MnPt4Zn3 (P4/mmm) by r2SCAN → unit cell volume 114.6 Å³, number of atoms in the cell 8
fcc Ca (Fm-3m) by PBE → unit-cell volume 168.9 Å³, number of atoms in the cell 4, volume per atom 42.23 Å³
rock-salt AlN by CHGNet 0.3.0 (machine-learned potential) → volume of the unit cell 67.17 Å³, number of atoms in the cell 8, volume per atom 8.396 Å³
MoP (P-6m2) by HSE06 → volume of the conventional unit cell (Z = 1) 28.15 Å³, volume per atom 14.08 Å³
VF3 (Pm-3m) by PET-OMat-S (machine-learned potential) → volume of the conventional unit cell (Z = 1) 61.26 Å³
ordered Hf0.5Zr0.5O2 (I-4m2) by r2SCAN → unit cell volume (12 atoms) 169.1 Å³
KCuI3 (P63/mmc) by PBEsol → unit cell volume 333.6 Å³, number of atoms in the cell 10, volume per atom 33.36 Å³
Ga5AlAsSb5 (Cm) by RPBE → unit-cell volume 730.5 Å³, number of formula units Z 2
In3Al2P2Sb3 (R3m) by SevenNet-0+D3(BJ) (machine-learned potential) → cell volume V (hexagonal axes) 843.8 Å³, number of formula units Z 3
TiNbPt8 (Amm2) by r2SCAN → unit cell volume (Z = 2) 307.4 Å³
NbNi6Cu (P-6m2) by r2SCAN → unit cell volume 91.04 Å³, number of atoms in the cell 8, volume per atom 11.38 Å³
Mn2SbAs (P-6m2) by PBE → conventional cell volume 72.11 Å³, number of formula units Z 1
LaAgGe2Al (I-4m2) by BEEF-vdW → cell volume V 214.4 Å³, number of atoms in the cell 10
MgLa2Co2 (C2/m) by PBEsol (remark: doubtful: it relaxed to a cell whose proportions differ from the given one's by over 8%) → conventional cell volume (10 atoms) 209.5 Å³
TlAu2Sb (P4/mmm) by r2SCAN-L → unit-cell volume 98.93 Å³, number of atoms in the cell 4, volume per atom 24.73 Å³
SmCoC2 (Cc) by r2SCAN → volume of the unit cell 200.0 Å³, number of formula units Z 4, volume per atom 12.50 Å³